Computed values

We ran HSE06 on ordered Hg0.2Zn0.8S0.6Se0.4 (space group #44) (biaxial ε∥ = +2.4%, (100) plane) and found that its longest center-to-vertex distance in the Zn coordination polyhedron is 2.494 Å and its lattice strain Δd/d0 of the (100) planes is -1.735 %.